Computed values

spinel zinc ferrite (#227) by spin-polarised G0W0 from HSE06 (with PBEsol+U's spin-orbit coupling added) => conduction band edge spin splitting (HSE06+G0W0 with SOC) 0.00 eV, G0W0(HSE06) quasiparticle gap including SOC 3.71 eV, offset of the lowest unoccupied d level above the conduction band edge from HSE06-based G₀W₀ including spin-orbit coupling 0.00 eV